- monoclinic ZrTi$_4$Ru (space group C2/m, no. 12): DFT (r2SCAN) real part ε$_1$ of the complex permittivity for 633 nm light 3.9, ε″(633 nm) 28
- orthorhombic MoPd$_5$Pt$_2$ (space group Pbam, no. 55): DFT (r2SCAN) real part ε$_1$ of the complex permittivity for 633 nm light -22, ε″(633 nm) 36
- hexagonal RuBe$_2$ (space group P6$_3$/mmc, no. 194): DFT (r2SCAN) real part ε$_1$ of the complex permittivity for 633 nm light -7.5, ε″(633 nm) 32
- Sc5Ru6Al (space group Immm): DFT (r2SCAN) real part ε$_1$ of the complex permittivity for 633 nm light -1.0, ε″(633 nm) 6.5
- monoclinic Sc$_3$Au$_4$Si$_2$ (space group C2/m, no. 12): DFT (r2SCAN) real part ε$_1$ of the complex permittivity for 633 nm light 3.3, ε″(633 nm) 16
- rhombohedral Y$_3$MgZn$_4$ (space group R$\bar{3}$m, no. 166): DFT (r2SCAN) real part ε$_1$ of the complex permittivity for 633 nm light 0.87, ε″(633 nm) 20
- tetragonal Sc$_3$Ag$_2$Ga (space group P4/mmm, no. 123): DFT (r2SCAN) real part ε$_1$ of the complex permittivity for 633 nm light -3.7, ε″(633 nm) 13
- hexagonal Mg$_2$PdGa (space group P6$_3$/mmc, no. 194): DFT (r2SCAN) real part ε$_1$ of the complex permittivity for 633 nm light -3.2, ε″(633 nm) 20
- ScPt2Au (space group P4/mmm): DFT (r2SCAN) real part ε$_1$ of the complex permittivity for 633 nm light 22, ε″(633 nm) 49
- Nb8PdGe2Sb4 (space group I-42m): DFT (r2SCAN) real part ε$_1$ of the complex permittivity for 633 nm light 1.8, ε″(633 nm) 23
- cubic LaYZnAl (space group F$\bar{4}$3m, no. 216): DFT (r2SCAN) real part ε$_1$ of the complex permittivity for 633 nm light 0.93, ε″(633 nm) 23
- monoclinic Sr$_2$Pt$_2$Ge (space group C2/c, no. 15): DFT (r2SCAN) real part ε$_1$ of the complex permittivity for 633 nm light 2.2, ε″(633 nm) 16
- tetragonal FeCu$_5$Ga$_2$ (space group P4/mmm, no. 123): DFT (r2SCAN) real part ε$_1$ of the complex permittivity for 633 nm light -12, ε″(633 nm) 17
- hexagonal Cr$_2$GaN (space group P6$_3$/mmc, no. 194): DFT (r2SCAN) real part ε$_1$ of the complex permittivity for 633 nm light 1.8, ε″(633 nm) 22
- rhombohedral Ca$_3$Ag$_8$Al (space group R3m, no. 160): DFT (r2SCAN) real part ε$_1$ of the complex permittivity for 633 nm light -14, ε″(633 nm) 10
- cubic Pd$_3$Sn$_2$S$_2$ (space group I2$_1$3, no. 199): DFT (r2SCAN) real part ε$_1$ of the complex permittivity for 633 nm light -0.63, ε″(633 nm) 13
- Mg8IrBi2 (space group C2/m, no. 12): DFT (r2SCAN) real part ε$_1$ of the complex permittivity for 633 nm light 4.0, ε″(633 nm) 27
- tetragonal TiVCrMn (space group P4mm, no. 99): DFT (r2SCAN) real part ε$_1$ of the complex permittivity for 633 nm light 7.2, ε″(633 nm) 16
- MgCu2Zn (space group Fm-3m): DFT (r2SCAN) real part ε$_1$ of the complex permittivity for 633 nm light -11, ε″(633 nm) 3.5
- monoclinic Ca$_2$Pt$_2$Zn$_3$ (space group C2/m, no. 12): DFT (r2SCAN) real part ε$_1$ of the complex permittivity for 633 nm light -11, ε″(633 nm) 9.8
- Ni2AlSi (space group P63/mmc): DFT (r2SCAN) real part ε$_1$ of the complex permittivity for 633 nm light 3.2, ε″(633 nm) 17
- tetragonal W$_2$AlSi (space group P4mm, no. 99): DFT (r2SCAN) real part ε$_1$ of the complex permittivity for 633 nm light 19, ε″(633 nm) 22
- tetragonal Ba$_2$Pt$_4$ZnGa$_3$ (space group P$\bar{4}$m2, no. 115): DFT (r2SCAN) real part ε$_1$ of the complex permittivity for 633 nm light -6.6, ε″(633 nm) 16
- Pd8GaAs2 (space group Immm): DFT (r2SCAN) real part ε$_1$ of the complex permittivity for 633 nm light -3.5, ε″(633 nm) 24
- rhombohedral Ni$_3$Ga$_2$S$_2$ (space group R$\bar{3}$m, no. 166): DFT (r2SCAN) real part ε$_1$ of the complex permittivity for 633 nm light 3.5, ε″(633 nm) 14
- tetragonal LaIrAl$_5$ (space group P4/mmm, no. 123): DFT (r2SCAN) real part ε$_1$ of the complex permittivity for 633 nm light -0.10, ε″(633 nm) 18
- orthorhombic Ag$_2$SbBr$_6$ (space group Pnnm, no. 58): r2SCAN+rVV10 real part ε$_1$ of the complex permittivity for 633 nm light 5.0, ε″(633 nm) 1.1
- tetragonal BaIn$_2$Ge$_2$ (space group I4/mmm, no. 139): DFT (r2SCAN) real part ε$_1$ of the complex permittivity for 633 nm light 3.0, ε″(633 nm) 20
- Y2Pt3P (space group Fmmm): DFT (r2SCAN) real part ε$_1$ of the complex permittivity for 633 nm light -3.0, ε″(633 nm) 18
- orthorhombic Ca$_2$Co$_2$Rh$_3$B$_4$ (space group Fmmm, no. 69): DFT (r2SCAN) real part ε$_1$ of the complex permittivity for 633 nm light -0.12, ε″(633 nm) 18
- cubic SrNi$_3$Rh$_4$O$_{12}$ (space group Im$\bar{3}$, no. 204): r2SCAN+U real part ε$_1$ of the complex permittivity for 633 nm light 8.0, ε″(633 nm) 6.3
- tetragonal CaCu$_{12}$ (space group I4/mmm, no. 139): DFT (r2SCAN) real part ε$_1$ of the complex permittivity for 633 nm light -11, ε″(633 nm) 10